DFT results

rev-vdW-DF2 predicts that Ta<sub>4</sub>SeS<sub>11</sub> in Pm has an E<sub>form</sub> of -0.97 eV/atom.
HSE06 hybrid DFT gives P substituting for Te (next to 4 Ag and 2 Bi) in Ag3BiTe4 in C2/m (1 in 12) a D(E) averaged from about 0.4 eV below to about 0.4 eV above E<sub>F</sub> of 0.384 states/eV per atom.